Crystal, Symmetry, Functional, Result
rhombohedral ZrYN2, "R-3m, #166", r2SCAN meta-GGA, unit-cell volume (hexagonal axes) 316.6 Å³; number of atoms in the cell 24
Li2BeF4, R-3, HSE06+D3, unit-cell volume (hexagonal axes) 1326 Å³; number of formula units Z 18
SrPdP2O6, R3, DFT (PBEsol), "unit-cell volume (hexagonal axes, Z = 3) 482.8 Å³"
KSbO2, C2/c, r²SCAN+rVV10, unit-cell volume (Z = 4) 289.4 Å³
hexagonal Cu2La, "P6/mmm, #191", PET-MAD-S 1.6 (machine-learned potential), unit-cell volume 61.19 Å³; number of atoms in the cell 3
tetragonal NiCoMo2Ti8, "I4/mmm, #139", DFT (PBEsol), unit-cell volume 356.2 Å³; number of formula units Z 2; volume per atom 14.84 Å³
tetragonal Zn5TeS6, "P4_2/mmc, #131", r²SCAN+rVV10, unit-cell volume (Z = 2) 499.9 Å³
tetragonal NbOsCoO6, "P4_2nm, #102", r2SCAN meta-GGA, unit-cell volume 198.0 Å³; number of formula units Z 2
orthorhombic Au14Zr32C16PS, "Amm2, #38", r2SCAN meta-GGA, unit-cell volume (Z = 4) 4311 Å³; volume per atom 16.84 Å³
fluorite-type LaH2, Fm-3m, optB88-vdW, unit-cell volume (12 atoms) 180.4 Å³; volume per atom 15.03 Å³
orthorhombic ZnCd2STe2, "Imm2, #44", r2SCAN meta-GGA, unit-cell volume (Z = 2) 353.0 Å³
trigonal In6As2PSb3, "P31m, #157", SevenNet-l3i5 (machine-learned potential), unit-cell volume 389.8 Å³; number of formula units Z 1